RhZnCuO4 [#74] by DFT (r2SCAN) → T_ord (mean field) 277 K, Curie-Weiss temperature θCW 186 K, magnon energy bandwidth 351 meV
MnW3(PO4)6 [R3] by r2SCAN+U (remark: Some of its fitted couplings may be false, so none of these values can be relied on) → T_ord (mean field) 11 K, Curie-Weiss temperature θCW 11 K
RuAg2BaF8 [#10] by DFT (r2SCAN) → T_ord (mean field) 4.7 K, Curie-Weiss temperature θCW -0.44 K, magnon energy bandwidth 1.8 meV, maximum spin wave speed c_max 0.89 km s⁻¹
WFeO3F2 [#63] by r2SCAN+U → T_ord (mean field) 15 K, Curie-Weiss temperature θCW -17 K
Hf6MoFe5 [Cmmm] by DFT (r2SCAN) → T_ord (mean field) 697 K, Curie-Weiss temperature θCW 613 K
InZnYCa [#99] by DFT (r2SCAN) → T_ord (mean field) 70 K, Curie-Weiss temperature θCW 70 K, magnon energy bandwidth 254 meV
CsK2Mn3(P2O7)2Cl [P2/c] by r2SCAN+U → T_ord (mean field) 41 K, Curie-Weiss temperature θCW -28 K, magnon energy bandwidth 4.4 meV, maximum spin wave speed c_max 1.4 km s⁻¹, lowest magnon velocity 0.26 km s⁻¹
Hf4MnRu3 [P4/mmm] by DFT (r2SCAN) → T_ord (mean field) 101 K, Curie-Weiss temperature θCW 101 K, magnon energy bandwidth 294 meV
PdAsO4 [#15] by DFT (r2SCAN) → T_ord (mean field) 25 K, Curie-Weiss temperature θCW 4.4 K, magnon energy bandwidth 21 meV, maximum spin wave speed c_max 6.0 km s⁻¹, lowest magnon velocity 0.57 km s⁻¹
NaCuSO4F [#15] by r2SCAN+U → T_ord (mean field) 64 K, Curie-Weiss temperature θCW -62 K, magnon energy bandwidth 33 meV, maximum spin wave speed c_max 17 km s⁻¹, lowest magnon velocity 1.3 km s⁻¹
GaRu3V2 [#123] by DFT (r2SCAN) → T_ord (mean field) 118 K, Curie-Weiss temperature θCW 118 K
AgPtPd2 [#166] by DFT (r2SCAN) → T_ord (mean field) 162 K, Curie-Weiss temperature θCW 162 K
IrAgSr2O6 [#2] by DFT (r2SCAN) → T_ord (mean field) 222 K, Curie-Weiss temperature θCW -60 K, magnon energy bandwidth 222 meV, lowest magnon velocity 3.8 km s⁻¹
Sr6Mn5O15 [R32] by DFT (r2SCAN) → T_ord (mean field) 518 K, Curie-Weiss temperature θCW -522 K, lowest magnon velocity 3.8 km s⁻¹
Fe2Ba2LiN3 [#15] by DFT (r2SCAN) → T_ord (mean field) 1560 K, Curie-Weiss temperature θCW -1470 K, magnon energy bandwidth 270 meV, maximum spin wave speed c_max 110 km s⁻¹, lowest magnon velocity 12 km s⁻¹